Computed values

Task: estimate the r2SCAN result for Ga2IrRhY (space group I-4m2).
Answer: lightness (L*) 78, CIELAB a* -4, CIELAB b* 6 and CIELAB chroma C* 7

Task: estimate the r2SCAN with HSE06 band edges result for a zinc dopant on a copper site (ZnCu) in MgCu2SiTeSe3 (space group Cm) (in the growth that favours it most) (remark: further charges may be stable).
Answer: energy of formation for net charge +1 with the electron chemical potential at the VBM -0.10 eV and energy of formation for net charge -1 with the electron chemical potential at the VBM 3.74 eV

Task: estimate the HSE06 result for interstitial C in amorphous ZrO2 (mean over sites) (remark: this method failed its lab check; a learned potential made the glass).
Answer: effective U for charge state -3 -1.45 eV

Q: What does r2SCAN give for Ba2NiZn2 (space group R-3m)?
A: The η of the EFG at Ba is 0.00 and the η of the EFG at Ni is 0.00.

Task: estimate the r2SCAN+rVV10 result for V2NiSe4 (space group P-3m1).
Answer: elastic stiffness constant C11 102 GPa, elastic stiffness constant C12 49.7 GPa, elastic stiffness constant C13 21.1 GPa, elastic stiffness constant C33 65.7 GPa, elastic stiffness constant C44 20.2 GPa and elastic stiffness constant C14 0.7 GPa

Task: estimate the r2SCAN with HSE06 band edges result for N vacancy in Hf3N4 (space group C2/m) (site 4i at 0.15 0 0.34, in the growth that favours it most) (remark: further charges may be stable).
Answer: formation energy for EF in the middle of the band gap -0.08 eV

Task: estimate the HSE06 result for a vacancy on the tin sublattice (VSn) in Sn3In4O12 (space group P1) (site 1a at 0.26 0.08 0.54) (remark: further charges may be stable).
Answer: (0/4−) thermodynamic transition level above the valence band edge 2.17 eV and (0/4−) thermodynamic transition level below the conduction band edge 0.58 eV

Q: What does r2SCAN give for monoclinic ytterbium orthoniobate?
A: The density is 7.67 g/cm3, the energy above the lowest-energy combination of other phases is -96 meV per atom and the cohesive energy Ec is 6.57 eV/atom.

Task: estimate the r2SCAN result for Ba4Pt3O9 (space group P1).
Answer: elastic stiffness constant C11 205 GPa, elastic stiffness constant C12 67.3 GPa, elastic stiffness constant C13 73.7 GPa, elastic stiffness constant C22 154 GPa, elastic stiffness constant C23 64.8 GPa and elastic stiffness constant C33 148 GPa

Task: estimate the r2SCAN with HSE06 band edges result for a beryllium self-interstitial (Be(i)) in BeZnSe2 (space group I-42d) (in the growth that favours it most) (remark: further charges may be stable).
Answer: energy of formation for net charge +2 with the electron chemical potential at the VBM -0.61 eV, energy of formation for net charge +1 with the electron chemical potential at the VBM 1.87 eV, energy of formation for net charge 0 with the electron chemical potential at the VBM 4.16 eV, energy of formation for net charge -1 with the electron chemical potential at the VBM 7.13 eV, energy of formation for net charge -2 with the electron chemical potential at the VBM 10.10 eV and energy of formation for net charge -3 with the electron chemical potential at the VBM 14.37 eV

Q: What does r2SCAN+rVV10 give for zinc-blende boron nitride (100)/cubic chromium nitride (100)?
A: The ideal work of separation is 1.93 J m-2, the shortest film–substrate distance is 1.49 Å and the potential step due to the interface dipole is 1.08 eV.

Task: estimate the r2SCAN+D3(BJ) result for Sn3S4Se2 (space group C2/m).
Answer: unit-cell parameter a 13.84 Å, length of lattice vector b 3.717 Å, lattice constant c 8.815 Å, density 4.882 g/cm3, mean nearest-neighbour distance 2.591 Å and angle β between the conventional lattice vectors a and c 105.6 °

Q: What does r2SCAN give for Sc6P3TeS2 (space group C2/m)?
A: The elastic stiffness constant C11 is 198 GPa, the elastic stiffness constant C12 is 35.3 GPa, the elastic stiffness constant C13 is 41.2 GPa, the elastic stiffness constant C22 is 178 GPa, the elastic stiffness constant C23 is 68.9 GPa and the elastic stiffness constant C33 is 172 GPa.

Task: estimate the r2SCAN result for Cr3W4V (space group P4/mmm).
Answer: absorptive part of the interband relative permittivity at 3 eV 26 and absorptive part of the interband relative permittivity at 5 eV 23

Q: What does r2SCAN give for Co3Ni4Rh (space group C2/m)?
A: The magnetic polarization J is 1.24 T and the spin polarization ratio at the Fermi level is -69 %.

Task: estimate the r2SCAN result for zinc monosulfide (space group P3m1).
Answer: max. EO coefficient rij 2.06 pm/V, largest EO figure of merit n³r 26.1 pm/V and largest electro-optic n³r normalised to the permittivity along the field 3.05 pm/V

Q: What does r2SCAN give for γ′-divanadium pentoxide?
A: The V 3d orbital occupancy per atom is 2.9, the DOS-weighted average of E − E_VBM over occupied V 3d states is -3.47 eV, the O 2p orbital occupancy per atom is 4.7 and the DOS-weighted average of E − E_VBM over occupied O 2p states is -2.44 eV.

Q: What does r2SCAN+rVV10 give for CdLu2Se4 (space group Fd-3m) (at 600 K)?
A: The frequency at 50% cumulative lattice thermal conductivity for 100 nm grains is 33 1/cm and the frequency at 90% cumulative lattice thermal conductivity for 100 nm grains is 95 1/cm.

Q: What does r2SCAN with HSE06 band edges give for a carbon dopant on an oxygen site (CO) in Be3SrO4 (space group P-62c) (site 2d at 2/3 1/3 0.25, in the growth that favours it most) (remark: further charges may be stable)?
A: The formation energy for EF in the middle of the band gap is 3.40 eV.

Task: estimate the PET-OMat-S (machine-learned potential) result for MnAl2 (space group P4/mmm).
Answer: volume 16.0 Å³/atom

Q: What does r2SCAN give for Hf2CrPd (space group P4/mmm)?
A: The absorptive part of the interband relative permittivity at 0.5 eV is 51, the absorptive part of the interband relative permittivity at 0.75 eV is 36, the absorptive part of the interband relative permittivity at 1 eV is 30, the absorptive part of the interband relative permittivity at 1.25 eV is 26, the absorptive part of the interband relative permittivity at 1.5 eV is 24 and the absorptive part of the interband relative permittivity at 2 eV is 20.

Q: What does r2SCAN give for Nb2Ta2Hf (space group R-3m)?
A: The magnitude of e²qQ/h at the Ta site is 466 MHz, the highest zero-field quadrupole resonance frequency of the Ta nuclei is 99.9 MHz, the EFG Vzz (Nb) is 1.51 ×10²¹ V/m², the η of the EFG at Nb is 0.00, the magnitude of e²qQ/h at the Nb site is 11.7 MHz and the highest zero-field quadrupole resonance frequency of the Nb nuclei is 1.94 MHz.

Task: estimate the HSE06+SOC result for GaAs0.1875Sb0.8125/GaAs0.4375Sb0.5625 on InP(001).
Answer: ΔEc (GaAs0.4375Sb0.5625 relative to GaAs0.1875Sb0.8125) -0.171 eV, ΔEv (GaAs0.1875Sb0.8125 relative to GaAs0.4375Sb0.5625) 0.233 eV, calculated Eg(GaAs0.1875Sb0.8125) 0.630 eV and calculated Eg(GaAs0.4375Sb0.5625) 0.693 eV

Task: estimate the r2SCAN+rVV10 result for Zr2GeAsTe2 (space group P-4m2).
Answer: G-modulus 35.7 GPa, elastic modulus 86.0 GPa, Poisson's ratio 0.21, density 6.84 g/cm3, incompressibility K 36.8 GPa and universal anisotropy 2.5